r2SCAN+U gives BaCeCl$_5$ (C2/c, #15) (remark: the magnetic order is undecided) a magnetic moment of 0.14 μB per atom.
r2SCAN+rVV10 gives GeNpSe$_4$Tl$_2$ (P2/m, #10) a magnetic moment of 0.00 μB per atom.
DFT (r2SCAN) gives NiPuRbS$_3$ (Cmcm, #63) a magnetic moment of 0.50 μB per atom.
DFT-LDA gives Co$_2$NbV$_3$ (P4/mmm, #123) a magnetic moment of 0.00 μB per atom.
DFT (r2SCAN) gives BGa$_3$N$_4$ (Cm, #8) a magnetic moment of 0.00 μB per atom.
r2SCAN+SOC gives Ti4CoPd (P4/mmm) a magnetic moment of 0.09 μB per atom.
DFT (PBEsol) gives Fe2Au5Si (Pbam) (on the lattice of Fe2Rh5Si) a magnetic moment of 0.61 μB per atom.
DFT (r2SCAN) predicts that YSc5In6 (Immm) has a magnetic moment of 0.00 μB per atom.
DFT (r2SCAN) predicts that Mn3CoAs2 (P-4m2) has a magnetic moment of 0.00 μB per atom.
rVV10 gives body-centered cubic tantalum a magnetic moment of 0.00 μB per atom.
DFT (r2SCAN) predicts that CoFe$_2$ (Cmcm, #63) has a magnetic moment of 2.46 μB per atom.
Hartree-Fock predicts that cubic perovskite F$_3$NiTl (Pm-3m, #221) has a magnetic moment of 0.00 μB per atom. As measured, F3NiTl (6H, P63/mmc) has a saturation moment per atom of 0.084 μB (77 K).